Calculations on monoclinic ordered ZnTe$_{0.5}$S$_{0.5}$ (Cm) with r2SCAN yield a bulk/shear modulus ratio of 2.06, a P-wave velocity V$_P$ of 4.46 km s⁻¹, a transverse sound velocity of 2.42 km s⁻¹, a mean acoustic wave velocity of 2.70 km s⁻¹, a Debye temp. of 280 K and a glass limit of κ$_{lat}$ of 0.63 W/m·K.

With r2SCAN, we obtain for monoclinic LiAg$_2$Al$_3$O$_6$ (C2/m) a ⟨d$_{NN}$⟩ (Al site, 6-fold coordination) of 1.917 Å.

With r²SCAN+rVV10, we obtain for melt-quenched amorphous Ge$_{44}$Te$_{45}$Se$_{11}$ (at.%) (remark: a learned potential made the glass) a phonon heat capacity C$_v$(100 K) in the harmonic approximation of 0.196 J/g·K, a phonon heat capacity C$_v$(150 K) in the harmonic approximation of 0.224 J/g·K, a phonon heat capacity C$_v$(200 K) in the harmonic approximation of 0.236 J/g·K, a phonon heat capacity C$_v$(250 K) in the harmonic approximation of 0.242 J/g·K, a phonon heat capacity C$_v$(300 K) in the harmonic approximation of 0.246 J/g·K and a phonon heat capacity C$_v$(400 K) in the harmonic approximation of 0.249 J/g·K.

With r2SCAN, we obtain for Zr2W4Zn3C3 (C2/c) a formation energy from the elements of -0.30 eV atom⁻¹.

Calculations on rhombohedral ScAlO$_3$ (R$\bar{3}$) with r2SCAN yield an elastic constant C$_{15}$ of 35.0 GPa.

With r2SCAN, we obtain for tetragonal GdMo$_4$C$_4$ (I4/m) a Gd 5d electron count per atom (filled states) of 2.0, a Gd 4f electron count per atom (filled states) of 7.1, an occupied Gd 4f band center relative to the Fermi level of -5.06 eV, a Mo 4d electron count per atom (filled states) of 5.0, an occupied Mo 4d band center relative to the Fermi level of -3.69 eV and a C 2p electron count per atom (filled states) of 3.1.

With r²SCAN+rVV10, we obtain for amorphous Si46N33H21 at 2.543 g/cm³ (remark: a learned potential made the glass) a phonon heat capacity C$_v$(100 K) in the harmonic approximation of 0.216 J/g·K, a phonon heat capacity C$_v$(150 K) in the harmonic approximation of 0.381 J/g·K, a phonon heat capacity C$_v$(200 K) in the harmonic approximation of 0.531 J/g·K, a phonon heat capacity C$_v$(250 K) in the harmonic approximation of 0.662 J/g·K, a phonon heat capacity C$_v$(300 K) in the harmonic approximation of 0.771 J/g·K and a phonon heat capacity C$_v$(400 K) in the harmonic approximation of 0.934 J/g·K.

With r²SCAN+D3(BJ), we obtain for monoclinic AgAuCl$_4$ (C2/c) (-1% isotropic strain within the (001) plane) a maximum first-shell Au–neighbour separation r$_{max}$ of 2.309 Å and a strain perpendicular to the (001) plane of 1.240 %.

Calculations on rhombohedral ordered Sr$_{0.8}$Ca$_{0.2}$Te (R$\bar{3}$m) (lattice parameters set to Ba$_4$CaTe$_5$ values) with B1WC yield a calculated VBM–CBM gap of 2.78 eV.

Calculations on hexagonal Y$_3$Pd$_2$CuAl$_3$ (P$\bar{6}$2m) with r2SCAN yield an Y 4d partial density of states at the Fermi level per eV per Y atom of 0.69, a Pd 4d partial density of states at the Fermi level per eV per Pd atom of 0.17, a Cu 3d partial density of states at the Fermi level per eV per Cu atom of 0.088 and an Al 3p partial density of states at the Fermi level per eV per Al atom of 0.42.

Calculations on a neutral Ni vacancy in Na4Ni5Nb2O12 (P2) with r²SCAN+U yield a total magnetic moment change ΔM upon vacancy formation of 0.00 Bohr magnetons.

With r²SCAN+rVV10, we obtain for orthorhombic Cs$_2$BaCdBi$_2$ (Pmc2$_1$) a ⟨q$_{Bader}$⟩(Cs) of 0.63 e, a ⟨q$_{Bader}$⟩(Ba) of 1.27 e, a ⟨q$_{Bader}$⟩(Cd) of 0.07 e and a ⟨q$_{Bader}$⟩(Bi) of -1.30 e.

Calculations on holes in ZnMo2O7 (P21) with HSE06 + spin-orbit coupling yield a thermopower S with 1e+18 carriers/cm³ at 600 K of 804 μV/K, a thermopower S with 1e+19 carriers/cm³ at 600 K of 605 μV/K, a thermopower S with 1e+20 carriers/cm³ at 600 K of 408 μV/K and a thermopower S with 1e+21 carriers/cm³ at 600 K of 214 μV/K.

With r2SCAN, we obtain for orthorhombic TaNiRuIr (Pmmm) a ⟨q$_{Bader}$⟩(Ta) of 1.56 e, a ⟨q$_{Bader}$⟩(Ni) of -0.14 e, a ⟨q$_{Bader}$⟩(Ru) of -0.41 e and a ⟨q$_{Bader}$⟩(Ir) of -1.01 e.

Calculations on orthorhombic Cu$_{14}$AgGa (Amm2) with r2SCAN yield a formation energy from the elements of 0.02 eV atom⁻¹.

With r2SCAN, we obtain for monoclinic TlLa$_2$ScO$_6$ (P2$_1$/c) a mean atomic volume of 14.2 Å³/atom.